Computed values

With r2SCAN+U+rVV10, we obtain for Co2 O3 [C2/m] a ρ of 5.29 g/cm^3 and a decomposition energy (negative if stable) of 291 meV/atom. Measurements on Co2 O3 (phase not stated) find a density of 5.18 g/cm³ (288 to 298 K).
Calculations on Ir1 Os1 Tb5 [Cc] with r2SCAN yield a ρ of 10.71 g/cm^3, a decomposition energy (negative if stable) of -5 meV/atom and a N(E_F) of 0.76 per eV per atom.
Calculations on C2 Mn1 Tb1 [Amm2] with r2SCAN yield a ρ of 7.69 g/cm^3, a decomposition energy (negative if stable) of -20 meV/atom and a N(E_F) of 0.30 per eV per atom.
Calculations on Zr2RuPd [Fm-3m] with r2SCAN yield a ρ of 9.02 g/cm^3, a decomposition energy (negative if stable) of 86 meV/atom, a cohesive energy E_c of 6.06 eV/atom and a N(E_F) of 0.83 per eV per atom.
With r2SCAN+rVV10, we obtain for Cd1 O4 S1 [Cmcm] a ρ of 4.49 g/cm^3, a decomposition energy (negative if stable) of 9 meV/atom and a cohesive energy E_c of 4.21 eV/atom. As measured, Cd1 O4 S1 (Pmn21) has a density of 4.691 g/cm³ (293 K).
With r2SCAN+U, we obtain for Fe1 K1 O2 [Pnma] a ρ of 3.21 g/cm^3 and a decomposition energy (negative if stable) of 17 meV/atom.
Calculations on Er1 O2 Rb1 [R3̄m] with r2SCAN+rVV10 yield a ρ of 7.21 g/cm^3 and a decomposition energy (negative if stable) of -126 meV/atom.
Calculations on rock-salt MgS (-1.5% [110] uniaxial strain) with PBEsol yield a ρ of 2.717 g/cm^3, an average nearest-neighbor distance ⟨d_NN⟩ of 2.575 Å, a shortest S–X distance (X in the first shell) of 2.575 Å, a maximum distance from S to its first-shell neighbors of 2.598 Å and an average transverse strain of 0.331 %. As measured, unstrained MgS (cubic, Fm-3m) has a density of 2.68 g/cm³ (theoretical density).